## fluorite-type AuIn2
vdW-DF3-opt2 results
volume of the unit cell (12 atoms): 290.9 Å³
volume per atom: 24.24 Å³

## Sr-celsian (strontium aluminosilicate) (space group C2/c, #15)
DFT-r2SCAN results
volume of the unit cell (104 atoms): 1408 Å³
volume per atom: 13.54 Å³